Computed values

Task: estimate the HSE06 result for tetragonal Ag2 Ge1 Hg1 Te4 (space group I-42m).
Answer: unit cell volume 517.1 Å³, number of formula units Z 2 and volume per atom 32.32 Å³

Task: estimate the r2SCAN+rVV10 result for rhombohedral B2 Cd1 O6 Pt1 (space group R-3).
Answer: unit cell volume (hexagonal axes) 305.7 Å³ and number of atoms in the cell 30

Q: What does r2SCANh give for LiNbRuGe (space group F-43m)?
A: The unit cell volume is 223.3 Å³ and the number of formula units Z is 4.

Task: estimate the rigid-ion Morse (force field) result for theta-alumina.
Answer: unit cell volume 178.7 Å³ and number of formula units Z 4

Task: estimate the GFN1-xTB (tight binding) result for monoclinic Ge1 Si7 (space group Cm).
Answer: unit cell volume 356.8 Å³ and number of atoms in the cell 16

Task: estimate the r2SCAN+rVV10 result for Y4BiAs2Se (space group P2/m).
Answer: unit cell volume (8 atoms) 207.2 Å³

Task: estimate the vdW-DF-cx result for hexagonal Cl2 I1 Li1 (space group P63/mmc).
Answer: unit cell volume (8 atoms) 211.8 Å³

Task: estimate the r²SCAN result for trigonal Ce1 O6 Th2 (space group P-3m1).
Answer: unit cell volume 128.2 Å³, number of atoms in the cell 9 and volume per atom 14.25 Å³

Q: What does PBE give for K (space group Fm-3m) (remark: doubtful)?
A: The unit cell volume is 295.1 Å³ and the number of atoms in the cell is 4.

Task: estimate the optB88-vdW result for trigonal Hg1 S2 Zn1 (space group P3m1).
Answer: unit cell volume (4 atoms) 95.27 Å³

Task: estimate the HSE06 result for CaP2 (space group P21/m) (remark: doubtful: it relaxed to a cell whose proportions differ from the given one's by over 8%).
Answer: unit cell volume (Z = 2) 121.9 Å³

Task: estimate the r²SCAN result for cubic C6 Cr22 W1 (space group Fm-3m).
Answer: unit cell volume (Z = 4) 1233 Å³ and volume per atom 10.63 Å³

Task: estimate the PBEsol result for orthorhombic Co2 Mo1 Nb1 Ta2 (space group Fmm2).
Answer: unit cell volume 352.9 Å³ and number of atoms in the cell 24

Task: estimate the r2SCAN+rVV10 result for rhombohedral Ce6 Pa1 S12 (space group R-3).
Answer: unit cell volume (hexagonal axes) 1503 Å³ and number of formula units Z 3

Q: What does LDA give for tetragonal As1 Br5 Rb2 (space group I4mm)?
A: The unit cell volume is 532.3 Å³ and the number of formula units Z is 2.

Task: estimate the EAM (force field) result for tetragonal Mo2 Ta1 W1 (space group P4/mmm).
Answer: unit cell volume 65.05 Å³ and number of formula units Z 1